Calculated properties

r²SCAN+rVV10 run on As₄Ca₃P₂Sr₃ (#189), at 300 kelvin finished: lattice thermal conductivity (a) = 3.5 W/(m K), lattice thermal conductivity (b) = 3.5 W/(m K), lattice thermal conductivity (c) = 3.6 W/(m K)
DFT-r2SCAN run on BO₉Pr₃W (#173), at 600 kelvin finished: lattice thermal conductivity (a) = 1.5 W/(m K), lattice thermal conductivity (b) = 1.5 W/(m K), lattice thermal conductivity (c) = 1.5 W/(m K)
DFT-r2SCAN run on LaO₉Sb₃ (#63), at 300 kelvin finished: lattice thermal conductivity = 7.1 W/(m K), isotopically pure lattice thermal conductivity = 7.1 W/(m K), lattice thermal conductivity in 100 nm grains = 4.7 W/(m K), lattice thermal diffusivity = 3.1 mm²/s, isochoric heat capacity = 2.31 MJ/(m³ K), heat capacity weighted anharmonic linewidth percent of frequency = 1.3
r²SCAN+U run on F₆NiTi (#148), at 600 kelvin finished: lattice thermal conductivity (a) = 2.8 W/(m K), lattice thermal conductivity (b) = 2.8 W/(m K), lattice thermal conductivity (c) = 3.9 W/(m K)
DFT-r2SCAN run on O₉Sr₄Ta₂ (#165), at 300 kelvin finished: lattice thermal conductivity = 1.8 W/(m K), isotopically pure lattice thermal conductivity = 1.8 W/(m K), lattice thermal conductivity in 100 nm grains = 1.6 W/(m K), lattice thermal diffusivity = 0.84 mm²/s, isochoric heat capacity = 2.19 MJ/(m³ K), heat capacity weighted anharmonic linewidth percent of frequency = 3.8
DFT-r2SCAN run on AlB2-type vanadium diboride, at 600 kelvin (remark: metallic, and in good metals electrons carry most of the heat; by r2SCAN, their part is 91 W/(m K) at 300 K; the lattice part leaves out scattering by electrons, so may be too high) finished: lattice thermal conductivity = 41 W/(m K), isotopically pure lattice thermal conductivity = 42 W/(m K), lattice thermal conductivity in 100 nm grains = 22 W/(m K), lattice thermal diffusivity = 8.9 mm²/s, isochoric heat capacity = 4.57 MJ/(m³ K), heat capacity weighted anharmonic linewidth percent of frequency = 0.92
r²SCAN+rVV10 run on Sr2AlSbTe5 (Cmc21), at 300 K finished: lattice thermal conductivity = 0.94 W/(m K), isotopically pure lattice thermal conductivity = 0.94 W/(m K), lattice thermal conductivity in 100 nm grains = 0.80 W/(m K), lattice thermal diffusivity = 0.77 mm²/s, isochoric heat capacity = 1.21 MJ/(m³ K), heat capacity weighted anharmonic linewidth percent of frequency = 2.3
r²SCAN+U run on Ni₃O₆Pd (#146), at 600 kelvin finished: lattice thermal conductivity = 8.8 W/(m K), isotopically pure lattice thermal conductivity = 8.9 W/(m K), lattice thermal conductivity in 100 nm grains = 6.1 W/(m K), lattice thermal diffusivity = 2.2 mm²/s, isochoric heat capacity = 3.93 MJ/(m³ K), heat capacity weighted anharmonic linewidth percent of frequency = 2.0